CuAu3Zn2 [No. 65] by r2SCAN → mean Bader basin volume (Cu) 11.2 Å³, mean Bader basin volume (Au) 19.3 Å³, mean Bader basin volume (Zn) 11.1 Å³
Sc2MgPt [No. 123] by r2SCAN → mean Bader basin volume (Sc) 13.1 Å³, mean Bader basin volume (Mg) 20.2 Å³, mean Bader basin volume (Pt) 32.9 Å³
La7Ni3 [P63mc] by r2SCAN → mean Bader basin volume (La) 29.7 Å³, mean Bader basin volume (Ni) 25.5 Å³
YMn3Si2 [No. 12] by r2SCAN → mean Bader basin volume (Y) 15.7 Å³, mean Bader basin volume (Mn) 13.4 Å³, mean Bader basin volume (Si) 20.9 Å³
CsLi2TeCl [No. 107] by r²SCAN+rVV10 → mean Bader basin volume (Cs) 39.7 Å³, mean Bader basin volume (Li) 3.9 Å³, mean Bader basin volume (Te) 56.1 Å³, mean Bader basin volume (Cl) 38.6 Å³
Sr4PtI4 [No. 12] by r²SCAN+rVV10 → mean Bader basin volume (Sr) 21.0 Å³, mean Bader basin volume (Pt) 48.6 Å³, mean Bader basin volume (I) 53.4 Å³
BaMn2Sb2 [I4/mmm] by r²SCAN+rVV10 → mean Bader basin volume (Ba) 29.0 Å³, mean Bader basin volume (Mn) 16.1 Å³, mean Bader basin volume (Sb) 38.4 Å³
LiTe2F9 [No. 2] by r2SCAN → mean Bader basin volume (Li) 3.1 Å³, mean Bader basin volume (Te) 15.9 Å³, mean Bader basin volume (F) 14.5 Å³
RbKIn2Te4 [No. 97] by r²SCAN+rVV10 → mean Bader basin volume (Rb) 27.0 Å³, mean Bader basin volume (K) 22.1 Å³, mean Bader basin volume (In) 23.0 Å³, mean Bader basin volume (Te) 46.1 Å³
TiIn [No. 51] by r2SCAN → mean Bader basin volume (Ti) 14.3 Å³, mean Bader basin volume (In) 24.6 Å³
Rb3K2TlBr6 [No. 12] by r²SCAN+rVV10 → mean Bader basin volume (Rb) 29.3 Å³, mean Bader basin volume (K) 22.3 Å³, mean Bader basin volume (Tl) 33.8 Å³, mean Bader basin volume (Br) 47.0 Å³
Mg3ReH7 [No. 194] by r2SCAN → mean Bader basin volume (Mg) 6.0 Å³, mean Bader basin volume (Re) 20.5 Å³, mean Bader basin volume (H) 9.7 Å³
Nb10Si7 [P-31m] by r2SCAN → mean Bader basin volume (Nb) 14.8 Å³, mean Bader basin volume (Si) 17.7 Å³
Sb2Se3 [No. 167] by r²SCAN+rVV10 → mean Bader basin volume (Sb) 23.5 Å³, mean Bader basin volume (Se) 33.8 Å³
Ti2Rh2Sn [P4/mbm] by r2SCAN → mean Bader basin volume (Ti) 9.9 Å³, mean Bader basin volume (Rh) 20.1 Å³, mean Bader basin volume (Sn) 21.6 Å³
Rb2KNpO5 [No. 71] by r2SCAN → mean Bader basin volume (Rb) 26.1 Å³, mean Bader basin volume (K) 21.6 Å³, mean Bader basin volume (Np) 13.1 Å³, mean Bader basin volume (O) 16.9 Å³
6H-Ba3LuRu2O9 by r2SCAN → mean Bader basin volume (Ba) 22.5 Å³, mean Bader basin volume (Lu) 11.2 Å³, mean Bader basin volume (Ru) 9.9 Å³, mean Bader basin volume (O) 12.9 Å³
BaInBi [No. 62] by r²SCAN+rVV10 → mean Bader basin volume (Ba) 31.9 Å³, mean Bader basin volume (In) 30.4 Å³, mean Bader basin volume (Bi) 50.3 Å³
Zr2Ni3Ge [No. 194] by r2SCAN → mean Bader basin volume (Zr) 13.9 Å³, mean Bader basin volume (Ni) 14.0 Å³, mean Bader basin volume (Ge) 16.3 Å³
KWO(P2O7) [No. 14] by r²SCAN+U → mean Bader basin volume (K) 20.4 Å³, mean Bader basin volume (W) 10.2 Å³, mean Bader basin volume (P) 2.8 Å³, mean Bader basin volume (O) 16.5 Å³
NaNbN2 [No. 166] by r2SCAN → mean Bader basin volume (Na) 7.9 Å³, mean Bader basin volume (Nb) 9.8 Å³, mean Bader basin volume (N) 14.9 Å³
Ti4Zn2In5 [No. 10] by r2SCAN → mean Bader basin volume (Ti) 13.0 Å³, mean Bader basin volume (Zn) 17.4 Å³, mean Bader basin volume (In) 23.6 Å³
Ca3Ga4Ge6 [No. 12] by r2SCAN → mean Bader basin volume (Ca) 14.3 Å³, mean Bader basin volume (Ga) 19.7 Å³, mean Bader basin volume (Ge) 25.8 Å³
YIrAl4Ge2 [No. 166] by r2SCAN → mean Bader basin volume (Y) 16.2 Å³, mean Bader basin volume (Ir) 39.7 Å³, mean Bader basin volume (Al) 7.5 Å³, mean Bader basin volume (Ge) 33.9 Å³
V4SiTe8 [F-43m] by r²SCAN+rVV10 → mean Bader basin volume (V) 11.9 Å³, mean Bader basin volume (Si) 19.1 Å³, mean Bader basin volume (Te) 33.9 Å³
C13H8Cl4N2 [No. 2] by r²SCAN+rVV10 → mean Bader basin volume (C) 9.8 Å³, mean Bader basin volume (H) 5.8 Å³, mean Bader basin volume (N) 14.8 Å³, mean Bader basin volume (Cl) 30.8 Å³
beta-SiB3 by r2SCAN → mean Bader basin volume (Si) 12.9 Å³, mean Bader basin volume (B) 9.3 Å³
ScInSeS [R3m] by r2SCAN → mean Bader basin volume (Sc) 10.5 Å³, mean Bader basin volume (In) 27.9 Å³, mean Bader basin volume (Se) 30.0 Å³, mean Bader basin volume (S) 29.5 Å³
Pd2GaAl2 [No. 164] by r2SCAN → mean Bader basin volume (Pd) 24.8 Å³, mean Bader basin volume (Ga) 13.8 Å³, mean Bader basin volume (Al) 8.2 Å³
L21 GdCu2In by r2SCAN → mean Bader basin volume (Gd) 16.9 Å³, mean Bader basin volume (Cu) 17.2 Å³, mean Bader basin volume (In) 21.6 Å³
Ta2Nb5W5 [No. 12] by r2SCAN → mean Bader basin volume (Ta) 17.0 Å³, mean Bader basin volume (Nb) 15.3 Å³, mean Bader basin volume (W) 18.8 Å³
NiPt5Se12 [C2/m] by r²SCAN+rVV10 → mean Bader basin volume (Ni) 10.6 Å³, mean Bader basin volume (Pt) 17.6 Å³, mean Bader basin volume (Se) 23.9 Å³